| Crystal | Symmetry | Method | Result |
|---|---|---|---|
| YTe2 | P4/nmm, #129 | r2SCAN+rVV10 | unit cell volume 173.5 Å³; number of atoms in the cell 6; volume per atom 28.92 Å³ |
| Fe | Fm-3m | DFT-PBEsol | unit cell volume (4 atoms) 39.60 Å³ |
| Br | C2/m, #12 | rVV10 | unit cell volume 128.4 Å³; number of atoms in the cell 4 |
| LiSrP | P63/mmc | DFT (LDA) | unit cell volume 124.5 Å³; number of formula units Z 2; volume per atom 20.75 Å³ |
| Au7Cu11Si2 | P1, #1 | DFT-r2SCAN | unit cell volume 276.4 Å³; number of formula units Z 1 |
| SnMg4SiO8 | P2/m, #10 | DFT-PBE | unit cell volume 144.3 Å³; number of formula units Z 1; volume per atom 10.31 Å³ |
| MnK2Te2 | Ibam, #72 | r2SCAN+rVV10 | unit cell volume (20 atoms) 709.0 Å³ |
| NbTaPbO6 | P1, #1 | DFT-HSE06 | unit cell volume 134.2 Å³; number of formula units Z 1 |
| CsAcF4 | P4/mmm | DFT-r2SCAN | unit cell volume 126.7 Å³; number of atoms in the cell 6 |
| Hf4Si3GeS4 | I-42m, #121 | r2SCAN+rVV10 | unit cell volume (24 atoms) 399.8 Å³; volume per atom 16.66 Å³ |
| SnCaBa2Te4 | P2/m, #10 | DFT-r2SCAN | unit cell volume (Z = 1) 305.5 Å³ |
| Ru4Os5As6 | R3, #146 | DFT-r2SCAN | unit cell volume (hexagonal axes, Z = 3) 691.9 Å³ |
| LaPtGa3 | I4mm | DFT-r2SCAN | unit cell volume 200.6 Å³; number of atoms in the cell 10 |
| Co3Zr3Ge2Si | P-6, #174 | PET-OMat-S (machine-learned potential) | unit cell volume (9 atoms) 138.0 Å³ |
| ZrTiN2 | P4/mmm | DFT-PBEsol | unit cell volume 42.91 Å³; number of atoms in the cell 4 |
| RhLiRb2F6 | Fm-3m, #225 | DFT (LDA) | unit cell volume (Z = 4) 516.6 Å³ |
| Hf2LaKO6 | I-42m, #121 | MACE-MPA-0 (machine-learned potential) | unit cell volume (20 atoms) 276.3 Å³ |
| HfCo2Si2 | I4/mmm, #139 | WC | unit cell volume (Z = 2) 130.3 Å³ |
| FeMnSbO6 | Pmn2_1, #31 | r2SCAN+U | unit cell volume (18 atoms) 189.4 Å³ |
| SnSi2O6 | C2 | rigid-ion Morse (force field) | unit cell volume 266.9 Å³; number of atoms in the cell 18; volume per atom 14.83 Å³ |
| Cu3Pt | Pm-3m, #221 | DFT-r2SCAN | unit cell volume 50.00 Å³; number of formula units Z 1 |
| Na2CoF5 | C2/c | PBE+U | unit cell volume 437.8 Å³; number of formula units Z 4 |
| Ni2PaCaP2 | P-3m1, #164 | DFT-r2SCAN | unit cell volume 103.4 Å³; number of atoms in the cell 6; volume per atom 17.23 Å³ |
| ZnBeTe2 | I-42d, #122 | DFT-PBEsol | unit cell volume (Z = 4) 396.2 Å³ |